{"formula": "Co2Ni3CuAl6", "sg": "#8", "xc": "PET-OMat-S (machine-learned potential)", "unit cell volume (Z = 2) [Å³]": 289.9}
{"formula": "LaNi2SbC", "sg": "#63", "xc": "GGA-PBEsol", "volume of the unit cell (20 atoms) [Å³]": 328.3, "volume per atom [Å³]": 16.42}
{"formula": "Co(PF6)2", "sg": "#2", "xc": "r2SCAN+U+rVV10", "volume of the unit cell (Z = 1) [Å³]": 164.1}
{"formula": "AgAl3As2Te2", "sg": "#8", "xc": "r²SCAN", "unit cell volume [Å³]": 424.3, "number of atoms in the cell": 16}